DFT results

Task: estimate the HSEsol, Reuss's bound, as under hydrostatic pressure result for rhombohedral Bi in R-3m.
Answer: bulk modulus 36 GPa
In experiments on it, the bulk modulus is 31.5 GPa (298 K, isothermal).